| Compound | Space group | System | lab value | Theory | Remark | Result |
|---|---|---|---|---|---|---|
| CrNiPt | Imm2 | - | - | DFT-r2SCAN | - | principal EFG component V_zz at the Cr site -0.62 ×10²¹ V/m²; Cr quadrupolar coupling magnitude 2.26 MHz; highest Cr NQR frequency 1.15 MHz; principal EFG component V_zz at the Ni site 1.25 ×10²¹ V/m²; asymmetry parameter of the electric field gradient at Ni 0.86 |
| Mg2TiRh5B2 | P4/mbm | - | - | DFT-r2SCAN | - | rigidity modulus 95.4 GPa; Young's modulus (Y) 247 GPa; Poisson's ratio ν 0.29; ρ 8.12 g/cm3; bulk modulus 200 GPa; elastic anisotropy index Aᵁ 0.16 |
| Rb3NbSeSTe2 | Cm | - | - | PET-OMat-S (machine-learned potential) | - | bulk elastic modulus 12 GPa |
| Nd2Ta2O7Cl2 | C2/m | at 600 K | - | DFT-r2SCAN | - | phononic part of the thermal conductivity for heat flow along the crystallographic a axis 2.3 W m⁻¹ K⁻¹; κ_L,b 5.5 W m⁻¹ K⁻¹; lattice thermal conductivity along [001] 2.4 W m⁻¹ K⁻¹ |
| ordered GeTe0.5S0.5 | P2_1/m | neutral S vacancy, S-rich | - | DFT-r2SCAN | Another defect let the crystal relax to a form that is 6 meV per atom lower, so the crystal is unstable at 0 K | formation energy before relaxation 2.31 eV; change in net magnetisation 0.0 Bohr magnetons |
| D88 Ti5Si3 | - | - | band gap = 0 eV (metallic, no gap) | r2SCAN+DMFT at 600 K with a fixed double counting, paramagnetic | - | DMFT-calculated electronic gap of the paramagnet 0.0 eV; DMFT quasiparticle mass enhancement m*/m_b 1.18 |
| ZnTi4N3 | P6_3/mmc | - | - | DFT-r2SCAN | - | SC gap 0.75 meV; relative spread of the superconducting gap 150 %; London penetration depth λ_L 83 nm; coherence length ξ 45 nm; electronic specific heat coefficient γ including electron-phonon enhancement 17 mJ/(K² mol of formula units); density of states at the Fermi level for both spins 0.53 per eV per atom |
| La2Rh3Si5 | Ibam | - | - | DFT-r2SCAN | - | La RMS displacement per axis at 0 K 0.033 angstrom; Rh RMS displacement per axis at 0 K 0.036 angstrom; Si RMS displacement per axis at 0 K 0.050 angstrom |
| Ti3V2Ge3(0001) slab | P6_3/mcm | - | - | DFT-r2SCAN | - | surface energy 1.94 J/m2 |
| Cu2GaTiS4 | I-4 | - | - | MACE-MPA-0 (machine-learned potential) | - | formation energy per atom -0.72 eV per atom |
| Ti4O3F9 | C2 | - | - | DFT-HSE06 | - | max abs(m) in Ti atomic spheres 0.34 Bohr magnetons; max abs(m) in O atomic spheres 0.12 Bohr magnetons |
| CdAl4As4Se | R3m | at 600 K | - | DFT-r2SCAN | - | size of cubic forces relative to harmonic forces in per cent for classical thermal motion 24; 100 × τ_4ph⁻¹/τ_total⁻¹ for heat-carrying modes 25; off-diagonal contribution to lattice thermal conductivity in percent 2 |
| Si (001) with a LaSi overlayer, with interfacial Mo | - | - | - | DFT-r2SCAN | - | specific interfacial energy 0.52 J/m2 |
| Bi3InS6 | Cmc2_1 | hole carriers | - | r2SCAN with spin–orbit coupling | The undoped crystal's own electrons and holes change the coefficient by 10 μV/K or more up to 10¹⁸ per cm³ at 900 K, and the second set's often at heavier doping and lower temperature too. Those values hang on the gap, and on giving electrons and holes the same relaxation time. r2SCAN usually makes a gap too narrow. HSE06 gives these bands a gap of 1.46 eV | thermoelectric power at 600 K and a carrier density of 1e+18 cm⁻³ 765 uV/K; thermoelectric power at 600 K and a carrier density of 1e+19 cm⁻³ 567 uV/K; thermoelectric power at 600 K and a carrier density of 1e+20 cm⁻³ 368 uV/K; thermoelectric power at 600 K and a carrier density of 1e+21 cm⁻³ 169 uV/K |
| tetragonal K2MgH4 (001) covered by tetragonal AlInP2 (001) [zincblende (100)] | - | - | - | r2SCAN+rVV10 with HSE06 band edges | - | barrier height for holes going from the film to the substrate 1.33 eV; barrier height for electrons going from the substrate to the film -1.08 eV |
| beta-TaON | P2_1/c | Ta vacancy | - | r2SCAN with HSE06 band edges | - | zero-phonon line for electron capture in charge state -3 1.58 eV; reorganisation energy λ for electron capture by a centre of charge -3 0.59 eV; average phonon energy ⟨ħω⟩ for electron trapping at a defect of charge -3 52 meV; S (Huang–Rhys, lower bound) for e⁻ capture at q = -3 11.4; classical barrier for nonradiative electron capture in the -3 charge state 0.42 eV; vertical emission energy for radiative electron capture by the -3 state 0.99 eV |